ordered GaP<sub>0.4</sub>Sb<sub>0.6</sub> (space group I-4m2) by TASK -> hole effective mass (harmonic mean over directions) 0.135 m0
ZnIn<sub>2</sub>Te<sub>2</sub>Se<sub>2</sub> (space group C2) by PBEsol+U -> hole effective mass (harmonic mean over directions) 0.193 m0
Cs3H2F (space group P-3m1) by r2SCAN+D3(BJ)+SOC -> hole effective mass (harmonic mean over directions) 1.628 m0
Cd₂Zn₂SSeTe₂ (space group #38) by PBEsol -> hole effective mass (harmonic mean over directions) 0.152 m0, formation energy referenced to the Amm2 phases of Cd<sub>4</sub>SSeTe<sub>2</sub> and Zn<sub>4</sub>SSeTe<sub>2</sub> 11.86 meV/atom
Rb2InBiBrCl5 (space group P1) by r2SCAN -> hole effective mass (harmonic mean over directions) 0.347 m0, largest normal-mode wavenumber at the simulation cell's Brillouin-zone center 236.8 cm-1, formation energy referenced to the R3 phases of Rb<sub>2</sub>InBiCl<sub>6</sub> and Rb<sub>2</sub>InBiBr<sub>6</sub> -1.070 meV/atom
K<sub>2</sub>Sb<sub>2</sub>SSe<sub>3</sub> (space group P1), at 2 gigapascals by r2SCAN -> hole effective mass (harmonic mean over directions) 0.576 m0
CdI2-type nickel dioxide, strained +1.12% in shear between [11-20] and [1-100] by rev-vdW-DF2 (remark: doubtful) -> hole effective mass (harmonic mean over directions) 3.290 m0
Bi<sub>2</sub>Si<sub>3</sub>O<sub>9</sub> (space group P6<sub>3</sub>/m), at 4 gigapascals by r2SCAN -> hole effective mass (harmonic mean over directions) 1.518 m0
Y<sub>2</sub>Tl<sub>2</sub>TeS<sub>3</sub> (space group Cm) by LDA -> hole effective mass (harmonic mean over directions) 0.532 m0
Mg₃AsClI₂ (space group #6) by GLLB-SC (remark: doubtful) -> hole effective mass (harmonic mean over directions) 0.655 m0
Li2TiF6 (space group Fm-3m) by vdW-DF2 (remark: doubtful) -> hole effective mass (harmonic mean over directions) 3.201 m0
Tl<sub>4</sub>CdHgSi<sub>2</sub>Se<sub>8</sub> (space group P-42m), using the Tl<sub>4</sub>CdHgSi<sub>2</sub>Te<sub>8</sub> cell parameters by r2SCAN (remark: doubtful) -> hole effective mass (harmonic mean over directions) 1.491 m0
AgCdPS<sub>4</sub> (space group I-4) by r2SCAN -> hole effective mass (harmonic mean over directions) 0.788 m0
Ag<sub>2</sub>S<sub>3</sub>Mo<sub>3</sub>O<sub>16</sub> (space group C2) by r2SCAN (remark: doubtful) -> hole effective mass (harmonic mean over directions) 4.151 m0
Ba<sub>2</sub>SeH<sub>2</sub> (space group P-3m1) by WC -> hole effective mass (harmonic mean over directions) 0.644 m0
InSbSSe<sub>2</sub> (space group P3m1), uniaxial strain ε = +0.5% along [11-20] by OFR2 -> hole effective mass (harmonic mean over directions) 0.529 m0, 50th-percentile optical transition energy 3.122 eV